| Formula | Symmetry | Case | Theory | Remark | Result | expt. |
|---|---|---|---|---|---|---|
| Rb3ScCl6 | #225 | - | r2SCAN+rVV10 | has imaginary modes | min. phonon freq. (imag. as negative) -61 cm-1; max. phonon frequency 363 cm-1; highest LO phonon frequency at Γ 363 cm-1 | - |
| KLiN2H4S2O6 | #4 | - | r²SCAN | - | maximum effective transverse piezoelectric coefficient e31,f 0.17 C/m²; maximum energy harvesting figure of merit 0.65 GPa | - |
| BaZn2(AsO4)2 | #148 | - | r²SCAN | - | magnitude of the Zn quadrupole coupling constant 2.66 MHz; max. NQR freq. (Zn) 0.798 MHz; zz component of the As electric-field-gradient tensor in its principal axis system -6.77 ×10²¹ V/m²; quadrupole asymmetry parameter for arsenic 0.00; magnitude of the As quadrupole coupling constant 50.9 MHz; max. NQR freq. (As) 25.5 MHz | - |
| substitutional Sb on the Si site at the GaP/Si(001) interface | - | incorporated dose: 1.69x10^14 at/cm2 | HSE | - | interface segregation energy E_seg with respect to bulk Si 0.02 eV | - |
| Ti2CoIr2AuAl2 | #115 | - | r²SCAN | - | magnitude of the Co spin magnetic moment with spin-orbit coupling 1.63 μ_B; total spin mag. moment incl. SO coupling 1.85 μB per formula unit | - |
| ordered Ba0.25Sr0.75O2 | #71 | - | GGA-PBEsol | - | low-frequency dielectric constant 17.0 | - |
| V5Zn | #65 | - | PET-OMAD-S (machine-learned potential) | - | lowest zone-center optical phonon frequency (negative if imaginary) 115.9 cm-1 | - |
| La2Rh3PdSn2 | P3m1 | - | r²SCAN | - | unscreened Drude plasma energy 4.32 eV; minimum unscreened plasma energy over polarizations 3.24 eV; lowest plasmon frequency 12.09 eV; negative of the ratio of the real to the imaginary part of the permittivity at 633 nm 0.10; fraction of incident sunlight absorbed by an opaque specimen 42 %; daylight transmittance of a 10 nm film 31 % | - |
| CsYGeBr6 | #149 | - | r2SCAN+rVV10 | - | electron mass m* in the basal (ab) plane 2.0 m_e; c-axis electron effective mass 3.1 m_e | - |
| Fe2TiO5 | Cmcm | start: r²SCAN | G0W0 from r2SCAN | - | r2SCAN+G0W0 band gap 2.85 eV; smallest direct QP gap between same-spin bands from single-shot GW on r2SCAN 2.87 eV; spin splitting of the conduction band edge (r2SCAN+G0W0) 0.00 eV; spin splitting ΔE_VBM (G₀W₀/r²SCAN) 0.00 eV | band gap = 2.3 eV (pseudobrookite, single crystal, approximate value) |
| Mo2B3 | #63 | - | r²SCAN | - | electronic density of states at the Fermi level N(EF) 0.39 per eV per atom | - |
| ScPtNS | P4/mmm | - | r2SCAN+SOC | - | electronic density of states near the Fermi level (within about 0.2 eV) 0.230 states/eV per atom | - |
| HgO (11-20) | #154 | outermost layer HgO2, subsurface 2 Hg, from the bulk band edges | r2SCAN+rVV10 | - | surface ionization energy 6.43 eV | - |
| RuRh5Pt2 | I4/mmm | - | r²SCAN | - | unscreened Drude plasma energy 6.99 eV; minimum unscreened plasma energy over polarizations 6.12 eV; lowest plasmon frequency 8.87 eV; negative of the ratio of the real to the imaginary part of the permittivity at 633 nm 1.0; fraction of incident sunlight absorbed by an opaque specimen 17 %; daylight transmittance of a 10 nm film 10 % | - |
| Ti8Sn4ON3 | #164 | - | r²SCAN | - | ρ 6.57 g/cc; decomposition energy (negative if stable) 56 meV/atom; cohesive energy per atom 5.45 eV atom⁻¹; total DOS at the Fermi energy 0.77 per eV per atom | - |
| NaDyS2 | R-3m | - | r²SCAN | - | C11 117 GPa; C12 29.5 GPa; C13 24.6 GPa; C33 72.1 GPa; C44 27.9 GPa; C14 4.6 GPa | - |